Computed values

## MgTe (space group Fm-3m)
PET-MAD-S 1.6 (machine-learned potential) results
unit cell volume: 210.9 Å³
number of formula units Z: 4

## Co2 Ni9 Pt1 (space group P4/mmm)
DFT (PBEsol) results
unit cell volume: 129.8 Å³
number of formula units Z: 1

## InSb-I
DFT (PBEsol) results
unit cell volume (8 atoms): 277.4 Å³
volume per atom: 34.67 Å³

## MgZn3Sn2O8 (space group R-3m)
MACE-MPA-0 (machine-learned potential) results
unit cell volume (hexagonal axes): 499.2 Å³
number of formula units Z: 3
volume per atom: 11.88 Å³

## BaCeAs2 (space group Fd-3m)
r²SCAN+rVV10 results
unit cell volume (Z = 16): 1965 Å³

## As3 Ca2 Y3 (space group I4/mmm)
r2SCAN meta-GGA results
unit cell volume: 479.7 Å³
number of formula units Z: 2

## rhombohedral Al4C3
SOGGA results
unit cell volume (hexagonal axes, Z = 3): 240.3 Å³

## AuSnSb (space group F-43m)
DFT-LDA results
unit cell volume: 297.1 Å³
number of atoms in the cell: 12